First-principles data

PtCo4Ni3 in Pmm2, No. 25, +2% (010) biaxial strain, out-of-plane dimension fixed by PBEsol -> density of states within about 0.2 eV of the Fermi level 1.201 states/eV per atom, spin polarisation near the Fermi level -71.77 %, largest spin moment on one atom 1.795 μB, energy relative to the unstrained cell 13.97 meV/atom, mean in-plane stress, positive in tension 9.398 GPa
SrLaAg2Ga2 in P-3m1, No. 164 by HSE12 (remark: doubtful: it relaxed to a cell whose proportions differ from the given one's by over 8%) -> density of states within about 0.2 eV of the Fermi level 0.591 states/eV per atom